formula; symmetry; theory; result
K2CuTe2; C2/m; r2SCAN+rVV10; "occupation n_3p per K atom 6.0; band center ε_3p − EF of occupied K states -14.17 eV; occupation n_3d per Cu atom 9.8; band center ε_3d − EF of occupied Cu states -2.58 eV; occupation n_5s per Te atom 1.8; band center ε_5s − EF of occupied Te states -10.57 eV"
TbNb6Sn6; P6/mmm; DFT (r2SCAN); "occupation n_5d per Tb atom 2.3; band center ε_5d − EF of occupied Tb states -1.97 eV; occupation n_4d per Nb atom 4.3; band center ε_4d − EF of occupied Nb states -2.01 eV; occupation n_5s per Sn atom 1.3; band center ε_5s − EF of occupied Sn states -7.64 eV"
YInSeS; P-6m2; r2SCAN+rVV10; "occupation n_3p per S atom 4.7; occupied S 3p band centre relative to the VBM -3.39 eV"
La3Ni; Pnma; DFT (r2SCAN); "occupation n_5d per La atom 2.3; band center ε_5d − EF of occupied La states -1.29 eV; occupation n_4f per La atom 0.1; band center ε_4f − EF of occupied La states -1.15 eV; occupation n_3d per Ni atom 8.8; band center ε_3d − EF of occupied Ni states -2.00 eV"
Ag4MnCl6F; F-43m; r2SCAN+U+rVV10; "occupation n_2p per F atom 5.8; band center ε_2p − EF of occupied F states -3.82 eV"
Rb2ReBr5F; I4mm; r2SCAN+rVV10; "occupation n_4p per Rb atom 6.0; occupied Rb 4p band centre relative to the VBM -10.14 eV; occupation n_5d per Re atom 5.0; occupied Re 5d band centre relative to the VBM -2.98 eV; occupation n_4p per Br atom 5.4; occupied Br 4p band centre relative to the VBM -2.46 eV"
Ba2UPuO6; I4/m; r2SCAN+U; "occupation n_6d per Pu atom 1.2; occupied Pu 6d band centre relative to the VBM -4.50 eV; occupation n_5f per Pu atom 5.3; occupied Pu 5f band centre relative to the VBM -0.42 eV; occupation n_2p per O atom 4.8; occupied O 2p band centre relative to the VBM -3.92 eV"
Ti3NbO8; P2/m; r2SCAN+U; "occupation n_3d per Ti atom 1.9; band center ε_3d − EF of occupied Ti states -6.00 eV; occupation n_4d per Nb atom 2.7; band center ε_4d − EF of occupied Nb states -6.00 eV; occupation n_2p per O atom 4.9; band center ε_2p − EF of occupied O states -5.44 eV"
CaLaAg; P-62m; DFT (r2SCAN); "occupation n_5d per La atom 2.5; band center ε_5d − EF of occupied La states -1.07 eV; occupation n_4f per La atom 0.1; band center ε_4f − EF of occupied La states -0.94 eV; occupation n_4d per Ag atom 9.8; band center ε_4d − EF of occupied Ag states -5.02 eV"
Pd5SiSb; P4/mmm; DFT (r2SCAN); "occupation n_5p per Sb atom 3.2; band center ε_5p − EF of occupied Sb states -4.67 eV"
BaSi4O9; P-6c2; DFT (r2SCAN); "occupation n_5p per Ba atom 5.9; occupied Ba 5p band centre relative to the VBM -10.59 eV; occupation n_3p per Si atom 0.9; occupied Si 3p band centre relative to the VBM -5.25 eV; occupation n_2p per O atom 5.2; occupied O 2p band centre relative to the VBM -3.20 eV"
C6H13NO3; P-1; r2SCAN+rVV10; "occupation n_2p per N atom 3.7; occupied N 2p band centre relative to the VBM -6.61 eV"